r²SCAN's bands fitted to HSE06's (with spin-orbit coupling) gives Zn2Te3O8 (C2/c, #15) a HSE06 band gap of the underlying bands, including spin–orbit coupling of 4.80 eV.